DFT results

| formula | symmetry | case | functional | result |
|---|---|---|---|---|
| orthorhombic AuAgF5 | Imma | - | r2SCAN meta-GGA | energy of formation -1.23 eV/atom |
| tetragonal HgMg2SSe2 | I-4m2 | lattice parameters set to Cd2HgSSe2 values | DFT (PBEsol) | calculated smallest direct gap 0.874 eV |